Simulation summary

crystal & space group & method & result \\
\hline
Hf2ZrTaSi2 & Fmm2 & r2SCAN+SOC & cell volume (24 atoms) 430.9 Å³ \\
CeTiO4 & P21/c & r2SCAN meta-GGA & cell volume 289.0 Å³; number of atoms in the cell 24 \\
niobium titanium phosphate (TiNb(PO4)3) & R3c & r2SCAN meta-GGA & cell volume (hexagonal axes, 102 atoms) 1419 Å³; volume per atom 13.91 Å³ \\
HfMoTc & Imma & r2SCAN meta-GGA & cell volume 208.0 Å³; number of atoms in the cell 12 \\
Zr2Ta3Ge4 & Pnma & r2SCAN meta-GGA & cell volume (36 atoms) 626.0 Å³ \\
Nb2Co3Mo & R-3m & HSE06 hybrid DFT & cell volume (hexagonal axes) 241.4 Å³; number of formula units Z 3; volume per atom 13.41 Å³ \\
C7Si & P3m1 & r2SCAN meta-GGA & cell volume 54.49 Å³; number of formula units Z 1; volume per atom 6.811 Å³ \\
PtNiSi2 & Pm & DFT (PBEsol) & cell volume 214.4 Å³; number of formula units Z 4 \\